formula, space group, functional, formation enthalpy [eV atom⁻¹]
LaYCo2Ga2, P-3m1, r2SCAN meta-GGA, -0.33